[r2SCAN with HSE06 band edges] M-terbium tantalate, fluorine-for-oxygen substitution (F_{O}), 8f site at (0.16, 0.29, 0.66), most favorable growth conditions for the defect: defect formation energy of the +1 charge state for EF at the valence band edge = -3.45 eV, defect formation energy of the 0 charge state for EF at the valence band edge = 0.94 eV, defect formation energy of the -1 charge state for EF at the valence band edge = 6.32 eV
[r2SCAN+rVV10 with HSE06 band edges] monolayer WSe2 stacked on monolayer ZrSeS (remark: this method failed a lab check: barrier for holes): VBO (ZrSeS relative to WSe2) = -0.969 eV
[r2SCAN+rVV10] Sn2Al2GaRhSc3 [No. 38], (010) face, 17.9 Å slab: work function φ = 3.91 eV
[r²SCAN] KRhS2 [P-3m1]: frequency of the lowest Γ-point optical mode (negative values denote imaginary frequencies) = 106.5 cm⁻¹, direction-averaged optical dielectric constant = 8.506, direction-averaged n(0) = 2.917
[r²SCAN] Ti5Ge3O [No. 193]: r.m.s. amplitude of thermal vibration of Ti along the c-axis at T = 298 K = 0.068 Å, Ti RMS displacement ⊥ c at 298 K = 0.062 Å, r.m.s. amplitude of thermal vibration of Ge along the c-axis at T = 298 K = 0.074 Å, Ge RMS displacement ⊥ c at 298 K = 0.059 Å, r.m.s. amplitude of thermal vibration of O along the c-axis at T = 298 K = 0.068 Å, O RMS displacement ⊥ c at 298 K = 0.076 Å
[r²SCAN] GaVNb [No. 74]: electric field gradient Vzz at Nb = -2.15 ×10²¹ V/m², ηQ(Nb) = 0.46, magnitude of CQ(Nb) = 16.7 MHz, maximum niobium nuclear quadrupole resonance (NQR) frequency = 2.73 MHz, electric field gradient Vzz at V = 1.78 ×10²¹ V/m², ηQ(V) = 0.19
[r²SCAN] Ga5Ru3Y2 [No. 72]: ρλ along the worst axis = 34.9 ×10⁻¹⁶ Ω m², transport spin polarization = 5 %
[r²SCAN] gadolinium trifluoride (GdF3) [No. 62]: average net Bader charge per Gd atom = 2.38 e, average net Bader charge per F atom = -0.79 e
[r²SCAN] AgRu2P4O14 [No. 2] (remark: without LO-TO splitting): top zone-centre optical mode = 1145 cm⁻¹
[rev-vdW-DF2] InGeBiS [No. 156]: frequency of the lowest Γ-point optical mode (negative values denote imaginary frequencies) = 37.05 cm⁻¹
[r2SCAN with HSE06 band edges] W3ZrFr2O12 [No. 5], zirconium self-interstitial (Zr_{i}): E(3+/4+) - E_VBM = 2.99 eV, E_CBM - E(3+/4+) = 1.40 eV
[r2SCAN+rVV10] titanium(IV) oxysulfate (TiO(SO4)) [No. 62]: mass density = 2.79 g/cm3, formation energy ΔEcp relative to the most competing phases = 21 meV per atom, E_coh = 5.42 eV atom⁻¹; vs experiment: TiO(SO4) (phase not stated): density = 2.96 g/cm³
[PET-OMat-S (machine-learned potential)] Pd6CoTa [No. 187]: frequency of the lowest Γ-point optical mode (negative values denote imaginary frequencies) = 49.43 cm⁻¹
[r²SCAN] Ga9Ir2La [No. 191]: magnetization = 0.009 T, spin polarisation at the Fermi level = 19 %
[r2SCAN+U+rVV10] RbCrCl3 [P-1]: energy above the hull (EAH) = 0.0 meV per atom, mass density = 3.12 g/cm3
[PBEsol, with the gap widened to HSE06's] Ag2SiSe3 [No. 9]: electronic dielectric constant with a scissor shift to the HSE06 band gap = 7.3, ε_static (Eg widened to the HSE06 value) = 10.4
[r²SCAN] Au2P3 [No. 12]: density of states at the Fermi level = 0.015 per eV per atom
[r²SCAN] Al4Pd2La3 [No. 12]: ΔEf = -0.69 eV atom⁻¹
[r2SCAN+rVV10] Bi2LiCsSe4 [No. 63]: ΔEf = -0.86 eV atom⁻¹
[r²SCAN] BiLa2CaO6 [No. 146]: average net Bader charge per Ca atom = 1.57 e, average net Bader charge per La atom = 2.14 e, average net Bader charge per Bi atom = 2.11 e, average net Bader charge per O atom = -1.33 e
[r2SCAN+rVV10] Zn7Rb4As7 [No. 63]: σ_abs/V for a small spherical nanoparticle in water at λ = 400–700 nm = 4.9 μm²/μm³, σ_abs/V for a small spherical nanoparticle in water at λ = 700–1350 nm = 4.4 μm²/μm³
[PET-MAD-S 1.6 (machine-learned potential)] CaLuLiS3 [C2/m]: incompressibility = 62 GPa
[r2SCAN+rVV10] SnLa4As2S [No. 10]: DOS-weighted average of E − EF over occupied S 3p states = -3.73 eV
[r2SCAN+rVV10] Al2SrTe2Se2 [No. 66], temp. 300 K: phonon frequency at which cumulative κ_lat reaches 50% of the total = 39 cm⁻¹, phonon frequency at which cumulative κ_lat reaches 90% of the total = 315 cm⁻¹
[r²SCAN] AlAu2Hf3 [No. 227]: closest Au–Al contact distance = 2.69 Å, closest Hf–Au contact distance = 2.83 Å
[r²SCAN] Ga4Zn2Ag2Mg3 [No. 164]: gallium 4p occupation number per atom = 2.9, DOS-weighted average of E − EF over occupied Ga 4p states = -2.82 eV
[r2SCAN+D4] half-Heusler CoZrSb: ΔEf = -0.77 eV atom⁻¹
[r2SCAN with spin–orbit coupling] silver tetrafluoroaurate (AgAuF4) [No. 140], conduction electrons (remark: The undoped crystal's own electrons and holes change the coefficient by 10 μV/K or more up to 10¹⁸ per cm³ at 900 K, and the second set's often at heavier doping and lower temperature too. Those values hang on the gap, and on giving electrons and holes the same relaxation time. r2SCAN usually makes a gap too narrow. HSE06 gives these bands a gap of 2.66 eV): Seebeck coefficient at 600 K and a carrier concentration of 1e+18 cm⁻³ = -744 uV/K, Seebeck coefficient at 600 K and a carrier concentration of 1e+19 cm⁻³ = -546 uV/K, Seebeck coefficient at 600 K and a carrier concentration of 1e+20 cm⁻³ = -350 uV/K, Seebeck coefficient at 600 K and a carrier concentration of 1e+21 cm⁻³ = -168 uV/K
[PBEsol] Ti4Ta4CrMo [P-1], -3.6% biaxial strain in the (001) plane: frequency of the lowest Γ-point optical mode (negative values denote imaginary frequencies) = 90.02 cm⁻¹
[r²SCAN] Ga2CuLa [No. 63]: interband imaginary permittivity ε″ at 3 eV = 16, interband imaginary permittivity ε″ at 5 eV = 9.0
[r2SCAN with hybrid band edges] amorphous Zn0.8Ti0.2O1.2 on GaN (remark: a learned potential made the glass; this method failed a lab check: barrier for electrons): CBO (Zn0.8Ti0.2O1.2 relative to GaN) = 0.204 eV
[r²SCAN] AlNiY [No. 189]: stiffness matrix element C11 = 137 GPa, stiffness matrix element C12 = 65.1 GPa, stiffness matrix element C13 = 89.5 GPa, stiffness matrix element C33 = 129 GPa, stiffness matrix element C44 = 59.8 GPa